Simulation summary

Compound, Symmetry, Case, Theory, Linear specific heat coefficient γ [mJ/(mol K²)]
Ni2AuIn4, -, "thin film exposing the (10-11) face, about 7 Å thick (on the ordered crystal's own axes), with Bi for the outermost In", PBEsol+DMFT, 9.772
Sr2YScNi4Zn2, C222, on the lattice of Sr2YScPt4Zn2, PBEsol+DMFT, 15.06